DFT results

We ran GW (G0W0 from r²SCAN) on AgCuGa$_2$Se$_4$ (space group No. 82) and found that its quasiparticle weight at valence top is 0.71 and its quasiparticle weight at conduction bottom is 0.78.

We ran GW (G0W0 from r²SCAN) on Ca$_3$CrN$_3$ (space group No. 63) and found that its quasiparticle weight at valence top is 0.66 and its quasiparticle weight at conduction bottom is 0.72.